Calculated properties

formula; symmetry; system; theory; remark; result
Y4PdS2; Cmcm; -; r2SCAN meta-GGA; -; "⟨q_Bader⟩(Y) 1.53 e; ⟨q_Bader⟩(Pd) -2.67 e; ⟨q_Bader⟩(S) -1.72 e"
Cu4SiP8; I41/a; -; r2SCAN meta-GGA; -; "Cu RMS displacement per axis at 298 K 0.108 Å; Si RMS displacement per axis at 298 K 0.076 Å; P RMS displacement per axis at 298 K 0.078 Å"
a-Hf0.9Si0.1O2/Si3Ge interface; -; -; dielectric-dependent PBE0; "a learned potential made the glass; this method failed its lab check"; calculated electronic band gap of the insulating layer 6.480 eV
iron silicide (Fe5Si); P-62m; (0001)-plane biaxial strain: -0.5%; DFT (PBEsol); -; lattice strain Δd/d0 of the (0001) planes 0.344 %
lithium titanium ruthenium arsenide (LiTiRuAs); F-43m; -; AM05; -; hole eff. mass (directional harmonic avg.) 0.786 m_e
KAu2PSe4; I222; under 1.5 GPa; r2SCAN meta-GGA; -; lowest optical phonon frequency at Γ (imaginary shown as negative) 19.07 cm-1
CaMgTl2Br3Cl3; P1; -; DFT (PBEsol); doubtful: the cells may differ in a second way, such as a distortion that only some of them made, so their differences needn't come from the stated change; calculated electronic band gap 3.50 eV
rhombohedral GeTe; -; -; r²SCAN+rVV10 and r²SCAN; -; effective LO phonon energy ħω_LO 19 meV
barium ruthenium silicide (BaRuSi); P4/nmm; -; r2SCAN meta-GGA; -; "reflectivity (450 nm) 38 %; reflectivity (550 nm) 32 %; reflectivity (633 nm) 31 %; reflectivity (650 nm) 31 %"
strontium nickel germanide (SrNi3Ge2); P63/mmc; (0001) face, spin polarisation off; r2SCAN meta-GGA; -; surface energy σ 1.19 J/m^2
Mg-Ag-Cu compound MgAgCu; P4/nmm; -; WC; -; calculated electronic band gap 0.00 eV
Ti3GeO8; P2/m; -; r2SCAN meta-GGA; -; "EST (hole) 0.143 eV; depth of the in-gap state of the self-trapped hole 0.90 eV"
vanadium ruthenium boride (V2RuB2); Cmmm; -; r2SCAN meta-GGA; -; product of resistivity and electron mean free path along the least favourable axis 10.2 ×10⁻¹⁶ Ω m²
aluminum chloride (AlCl3); R-3; -; r2SCAN meta-GGA; -; r2SCAN band gap without spin-orbit coupling 6.05 eV
calcium rhodium gallium germanide (CaRh2GaGe); P4/nmm; -; r2SCAN meta-GGA; -; "Rh 4d orbital occupancy per atom 8.5; centroid of the occupied Rh 4d PDOS (EF = 0) -2.76 eV; Ga 4s orbital occupancy per atom 1.2; centroid of the occupied Ga 4s PDOS (EF = 0) -6.88 eV; Ga 4p orbital occupancy per atom 2.1; centroid of the occupied Ga 4p PDOS (EF = 0) -3.42 eV"
Sr2Fe2OSe2F2; I4/mmm; temperature: 300 K; r2SCAN meta-GGA; -; "third-order force as a percentage of the second-order force for classical thermal displacements 21; 100 × τ_4ph⁻¹/τ_total⁻¹ for heat-carrying modes 16; coherences' conductivity κC as a percentage of total lattice thermal conductivity 5"